Simulation summary

Within r²SCAN + SOC, free carriers (electrons) in Ba2SrWO6 (No. 12) is found to have a thermopower S with 1e+18 carriers/cm³ at 300 K of -532 μV K⁻¹, a thermopower S with 1e+19 carriers/cm³ at 300 K of -338 μV K⁻¹, a thermopower S with 1e+20 carriers/cm³ at 300 K of -176 μV K⁻¹ and a thermopower S with 1e+21 carriers/cm³ at 300 K of -66 μV K⁻¹.
Within r²SCAN + SOC, free carriers (electrons) in Ag2CdGeTe4 (No. 82) (remark: The undoped crystal's own electrons and holes change the coefficient by 10 μV/K or more up to 10¹⁸ per cm³ at 600 K and up to 10¹⁹ at 900 K, and the second set's often at heavier doping and lower temperature too. Those values hang on the gap, and on giving electrons and holes the same relaxation time. r2SCAN usually makes a gap too narrow. HSE06 gives these bands a gap of 0.61 eV) is found to have a thermopower S with 1e+18 carriers/cm³ at 300 K of -152 μV K⁻¹, a thermopower S with 1e+19 carriers/cm³ at 300 K of -115 μV K⁻¹ and a thermopower S with 1e+20 carriers/cm³ at 300 K of -68 μV K⁻¹.
Holes in LaP2 (Cc) was studied in HSE06 + SOC, where its thermopower S with 1e+18 carriers/cm³ at 300 K equals 445 μV K⁻¹, its thermopower S with 1e+19 carriers/cm³ at 300 K equals 252 μV K⁻¹, its thermopower S with 1e+20 carriers/cm³ at 300 K equals 97 μV K⁻¹ and its thermopower S with 1e+21 carriers/cm³ at 300 K equals 35 μV K⁻¹.
Within r²SCAN + SOC, free carriers (electrons) in silica (SiO2) (No. 122) is found to have a thermopower S with 1e+18 carriers/cm³ at 300 K of -416 μV K⁻¹, a thermopower S with 1e+19 carriers/cm³ at 300 K of -225 μV K⁻¹ and a thermopower S with 1e+20 carriers/cm³ at 300 K of -75 μV K⁻¹.
Free carriers (electrons) in cesium lead bromide (CsPbBr3) (No. 127) was studied in HSE06 + SOC, where its thermopower S with 1e+18 carriers/cm³ at 300 K equals -292 μV K⁻¹, its thermopower S with 1e+19 carriers/cm³ at 300 K equals -121 μV K⁻¹ and its thermopower S with 1e+20 carriers/cm³ at 300 K equals -37 μV K⁻¹.
Holes in SrBeF4 (P21/c) was studied in r²SCAN + SOC (remark: The holes are so heavy that they may hop rather than move in bands, which the calculation assumes), where its thermopower S with 1e+18 carriers/cm³ at 300 K equals 796 μV K⁻¹, its thermopower S with 1e+19 carriers/cm³ at 300 K equals 598 μV K⁻¹, its thermopower S with 1e+20 carriers/cm³ at 300 K equals 399 μV K⁻¹ and its thermopower S with 1e+21 carriers/cm³ at 300 K equals 202 μV K⁻¹.
Within r²SCAN + SOC, free carriers (electrons) in LiYbSb (No. 62) (remark: The undoped crystal's own electrons and holes change the coefficient by 10 μV/K or more up to 10²¹ per cm³ at 300 K, up to 10²¹ at 600 K and up to 10²¹ at 900 K, and the second set's often at heavier doping and lower temperature too. Those values hang on the overlap, and on giving electrons and holes the same relaxation time. r2SCAN can close a real gap) is found to have a thermopower S with 1e+18 carriers/cm³ at 300 K of -76 μV K⁻¹, a thermopower S with 1e+19 carriers/cm³ at 300 K of -76 μV K⁻¹, a thermopower S with 1e+20 carriers/cm³ at 300 K of -75 μV K⁻¹ and a thermopower S with 1e+21 carriers/cm³ at 300 K of -54 μV K⁻¹.
Free carriers (electrons) in sodium stannate trihydrate (Na2Sn(OH)6) (No. 148) was studied in r²SCAN + SOC, where its thermopower S with 1e+18 carriers/cm³ at 300 K equals -392 μV K⁻¹, its thermopower S with 1e+19 carriers/cm³ at 300 K equals -202 μV K⁻¹ and its thermopower S with 1e+20 carriers/cm³ at 300 K equals -63 μV K⁻¹.
Within r²SCAN + SOC, free carriers (electrons) in KZn2(BO3)Br2 (No. 155) is found to have a thermopower S with 1e+18 carriers/cm³ at 300 K of -389 μV K⁻¹, a thermopower S with 1e+19 carriers/cm³ at 300 K of -200 μV K⁻¹ and a thermopower S with 1e+20 carriers/cm³ at 300 K of -62 μV K⁻¹.
P-type conduction in ZnBeS2 (No. 122) was studied in HSE06 + SOC, where its thermopower S with 1e+18 carriers/cm³ at 300 K equals 560 μV K⁻¹, its thermopower S with 1e+19 carriers/cm³ at 300 K equals 365 μV K⁻¹, its thermopower S with 1e+20 carriers/cm³ at 300 K equals 190 μV K⁻¹ and its thermopower S with 1e+21 carriers/cm³ at 300 K equals 68 μV K⁻¹.
P-type conduction in Ag2HgSiSe4 (No. 121) was studied in HSE06 + SOC, where its thermopower S with 1e+18 carriers/cm³ at 300 K equals 590 μV K⁻¹, its thermopower S with 1e+19 carriers/cm³ at 300 K equals 392 μV K⁻¹, its thermopower S with 1e+20 carriers/cm³ at 300 K equals 201 μV K⁻¹ and its thermopower S with 1e+21 carriers/cm³ at 300 K equals 65 μV K⁻¹.
Within r²SCAN + SOC, free carriers (electrons) in LaAuTeS (No. 166) (remark: The undoped crystal's own electrons and holes change the coefficient by 10 μV/K or more up to 10¹⁹ per cm³ at 300 K, up to 10¹⁹ at 600 K and up to 10¹⁹ at 900 K, and the second set's often at heavier doping and lower temperature too. Those values hang on the gap, and on giving electrons and holes the same relaxation time. r2SCAN can close a real gap) is found to have a thermopower S with 1e+18 carriers/cm³ at 300 K of -41 μV K⁻¹, a thermopower S with 1e+19 carriers/cm³ at 300 K of -90 μV K⁻¹ and a thermopower S with 1e+20 carriers/cm³ at 300 K of -22 μV K⁻¹.
Within r²SCAN + SOC, holes in Ca3Al2Ge2 (Immm) (remark: The undoped crystal's own electrons and holes change the coefficient by 10 μV/K or more up to 10²¹ per cm³ at 300 K, up to 10²¹ at 600 K and up to 10²¹ at 900 K, and the second set's often at heavier doping and lower temperature too. Those values, of which some even have their sign reversed, hang on the overlap, and on giving electrons and holes the same relaxation time. r2SCAN can close a real gap. HSE06 gives these bands no gap) is found to have a thermopower S with 1e+18 carriers/cm³ at 300 K of 0 μV K⁻¹, a thermopower S with 1e+20 carriers/cm³ at 300 K of -1 μV K⁻¹ and a thermopower S with 1e+21 carriers/cm³ at 300 K of -4 μV K⁻¹.
Electrons in HfIr3B4 (P63/m) was studied in HSE06 + SOC, where its thermopower S with 1e+18 carriers/cm³ at 300 K equals 8 μV K⁻¹, its thermopower S with 1e+19 carriers/cm³ at 300 K equals 8 μV K⁻¹, its thermopower S with 1e+20 carriers/cm³ at 300 K equals 9 μV K⁻¹ and its thermopower S with 1e+21 carriers/cm³ at 300 K equals 13 μV K⁻¹.
Within HSE06 + SOC, p-type conduction in YZnInSe3 (No. 63) is found to have a thermopower S with 1e+18 carriers/cm³ at 300 K of 497 μV K⁻¹, a thermopower S with 1e+19 carriers/cm³ at 300 K of 300 μV K⁻¹, a thermopower S with 1e+20 carriers/cm³ at 300 K of 122 μV K⁻¹ and a thermopower S with 1e+21 carriers/cm³ at 300 K of 20 μV K⁻¹.
Within r²SCAN + SOC, free carriers (electrons) in GeB4O7 (No. 31) is found to have a thermopower S with 1e+18 carriers/cm³ at 300 K of -477 μV K⁻¹, a thermopower S with 1e+19 carriers/cm³ at 300 K of -282 μV K⁻¹, a thermopower S with 1e+20 carriers/cm³ at 300 K of -114 μV K⁻¹ and a thermopower S with 1e+21 carriers/cm³ at 300 K of -23 μV K⁻¹.
P-type conduction in brownmillerite barium indate was studied in r²SCAN + SOC, where its thermopower S with 1e+18 carriers/cm³ at 300 K equals 528 μV K⁻¹, its thermopower S with 1e+19 carriers/cm³ at 300 K equals 329 μV K⁻¹, its thermopower S with 1e+20 carriers/cm³ at 300 K equals 134 μV K⁻¹ and its thermopower S with 1e+21 carriers/cm³ at 300 K equals 18 μV K⁻¹.
Within r²SCAN + SOC, free carriers (electrons) in ZnPdPt2O6 (No. 65) (remark: The undoped crystal's own electrons and holes change the coefficient by 10 μV/K or more up to 10¹⁹ per cm³ at 900 K, and the second set's often at heavier doping and lower temperature too. Those values, of which some even have their sign reversed, hang on the gap, and on giving electrons and holes the same relaxation time. r2SCAN usually makes a gap too narrow. HSE06 gives these bands a gap of 2.18 eV) is found to have a thermopower S with 1e+18 carriers/cm³ at 300 K of -687 μV K⁻¹, a thermopower S with 1e+19 carriers/cm³ at 300 K of -489 μV K⁻¹, a thermopower S with 1e+20 carriers/cm³ at 300 K of -294 μV K⁻¹ and a thermopower S with 1e+21 carriers/cm³ at 300 K of -127 μV K⁻¹.
Within HSE06 + SOC, p-type conduction in BaAl2Si3O4N4 (No. 36) is found to have a thermopower S with 1e+18 carriers/cm³ at 300 K of 676 μV K⁻¹, a thermopower S with 1e+19 carriers/cm³ at 300 K of 478 μV K⁻¹, a thermopower S with 1e+20 carriers/cm³ at 300 K of 280 μV K⁻¹ and a thermopower S with 1e+21 carriers/cm³ at 300 K of 94 μV K⁻¹.
Within r²SCAN + SOC, free carriers (electrons) in BaAgP (No. 194) (remark: The undoped crystal's own electrons and holes change the coefficient by 10 μV/K or more up to 10¹⁹ per cm³ at 600 K and up to 10²⁰ at 900 K, and the second set's often at heavier doping and lower temperature too. Those values, of which some even have their sign reversed, hang on the gap, and on giving electrons and holes the same relaxation time. r2SCAN usually makes a gap too narrow. HSE06 gives these bands a gap of 0.74 eV) is found to have a thermopower S with 1e+18 carriers/cm³ at 300 K of -507 μV K⁻¹, a thermopower S with 1e+19 carriers/cm³ at 300 K of -312 μV K⁻¹, a thermopower S with 1e+20 carriers/cm³ at 300 K of -140 μV K⁻¹ and a thermopower S with 1e+21 carriers/cm³ at 300 K of -61 μV K⁻¹.
Within HSE06 + SOC, p-type conduction in Bi(SeO3)Cl (No. 19) (remark: The holes are so heavy that they may hop rather than move in bands, which the calculation assumes) is found to have a thermopower S with 1e+18 carriers/cm³ at 300 K of 700 μV K⁻¹, a thermopower S with 1e+19 carriers/cm³ at 300 K of 502 μV K⁻¹, a thermopower S with 1e+20 carriers/cm³ at 300 K of 307 μV K⁻¹ and a thermopower S with 1e+21 carriers/cm³ at 300 K of 136 μV K⁻¹.
P-type conduction in Sr2CaP4 (No. 43) was studied in r²SCAN + SOC (remark: The undoped crystal's own electrons and holes change the coefficient by 10 μV/K or more up to 10¹⁸ per cm³ at 900 K, and the second set's often at heavier doping and lower temperature too. Those values hang on the gap, and on giving electrons and holes the same relaxation time. r2SCAN usually makes a gap too narrow. HSE06 gives these bands a gap of 1.50 eV), where its thermopower S with 1e+18 carriers/cm³ at 300 K equals 670 μV K⁻¹, its thermopower S with 1e+19 carriers/cm³ at 300 K equals 472 μV K⁻¹, its thermopower S with 1e+20 carriers/cm³ at 300 K equals 276 μV K⁻¹ and its thermopower S with 1e+21 carriers/cm³ at 300 K equals 93 μV K⁻¹.
Electrons in CaHBr (P4/nmm) was studied in r²SCAN + SOC, where its thermopower S with 1e+18 carriers/cm³ at 300 K equals -484 μV K⁻¹, its thermopower S with 1e+19 carriers/cm³ at 300 K equals -290 μV K⁻¹, its thermopower S with 1e+20 carriers/cm³ at 300 K equals -125 μV K⁻¹ and its thermopower S with 1e+21 carriers/cm³ at 300 K equals -46 μV K⁻¹.
Within HSE06 + SOC, electrons in CaAl2Si2 (P-3m1) is found to have a thermopower S with 1e+18 carriers/cm³ at 300 K of -42 μV K⁻¹, a thermopower S with 1e+19 carriers/cm³ at 300 K of -44 μV K⁻¹, a thermopower S with 1e+20 carriers/cm³ at 300 K of -58 μV K⁻¹ and a thermopower S with 1e+21 carriers/cm³ at 300 K of -27 μV K⁻¹.